According to r²SCAN, Zr3TiN (Pm-3m) has a magnetic moment per formula unit of 0.00 μB. According to PBE, CoNaF3 (Cc) has a magnetic moment per formula unit of 0.00 μB. At the r2SCAN+rVV10 level, ZnSrLiNaAs2 (P3m1) shows a magnetic moment per formula unit of 0.00 μB. According to vdW-DF3-opt2, Sc2I3 (C2/m) has a magnetic moment per formula unit of 0.00 μB.